Simulation summary

## In2O(PO4) (space group P-1)
r²SCAN results
gap slope with pressure: 69.1 meV/GPa
theoretical gap slope with log volume: -6.51 eV
theoretical least direct gap slope with log volume: -7.51 eV
hydrostatic bulk modulus: 94.3 GPa

## AlGeTe3 (space group Cmc2_1)
r2SCAN+rVV10 results
states at Fermi level with spin-orbit coupling: 0.44 per eV per atom

## Ti3SeS (space group Cmcm), fixed Zr3SeS cell
PET-OMat-S (machine-learned potential) results
lowest optical phonon at the zone centre (negative if imaginary): 45.10 cm⁻¹

## VAsTe4 (space group C2/m)
r2SCAN+rVV10 results
sizes of spin moments (with spin-orbit coupling, V): 1.68 μB
sizes of spin moments (with spin-orbit coupling, Te): 0.12 μB
net spin moment (with spin-orbit coupling): 1.21 μB per formula unit

## CsYCo2Br8 (space group C2/m)
r2SCAN+U+rVV10 results
field gradient Vzz (Co): 0.97 ×10²¹ V/m²
field gradient's asymmetry (Co): 0.20
quadrupole coupling size (Co): 9.88 MHz
highest NQR line (Co): 2.11 MHz

## tetragonal SiS2, Al dopant on a Si site (Al_Si)
DD-RSH-CAM results
remark: further charges may be stable
transition level above valence band (+2/+1): 0.31 eV
transition level below conduction band (+2/+1): 4.60 eV
transition level above valence band (+1/0): 0.74 eV
transition level below conduction band (+1/0): 4.17 eV
transition level above valence band (0/-1): 0.95 eV
transition level below conduction band (0/-1): 3.96 eV

## Hf5Au3 (space group P4/mmm)
PET-OMat-S (machine-learned potential) results
remark: without LO-TO splitting
top optical phonon: 157 cm-1

## ZrAs2O6F2 (space group P-3m1)
HSE06+D3 results
lowest optical phonon at the zone centre (negative if imaginary): -30.64 cm⁻¹

## Pb4S2SeTe (space group P4mm), +4.5% strain along the [100] axis, no transverse cell relaxation
r2SCAN+SOC results
remark: doubtful: the gap is so narrow that the bands may be crossed or inverted
theoretical smallest direct gap: 0.507 eV

## HfZrNiP(10-1) surface (space group P2_1/m), non-spin-polarized
r²SCAN results
work function: 3.10 eV

## PtSi64 (space group R-3m), N at an interstitial site (N_i)
r²SCAN results
volume that one added N atom takes up: 8.5 Å³
change of the cell's net moment with one N atom added: 0.00 μB

## CeTiF7 (space group P2_1)
r2SCAN+U results
mean electron mass: 11.00 m_e

## NbNi2Zn (space group P4/mmm)
r²SCAN results
volume: 12.8 Å³/atom

## BaCaPdGa (space group R3m)
r2SCAN+rVV10 results
theoretical band gap: 0.00 eV

## B1 MgO, vacancy on the O sublattice (V_O), at the defect's most favorable μ limit
r2SCAN with HSE06 band edges results
remark: further charges may be stable
formation energy with Fermi level in mid gap: 0.78 eV

## Ba2NiNbO6 (space group P6_3mc)
r2SCAN+U results
mass that the first step gives off as O2: 1.5 %